DFT results

* Al4Ta2Zr in I4/mmm: r²SCAN+SOC unit cell volume 243.7 Å³, number of atoms in the cell 14
* NbVMn2 in Cmmm: MACE-MPA-0 (machine-learned potential) unit cell volume (8 atoms) 105.3 Å³, volume per atom 13.17 Å³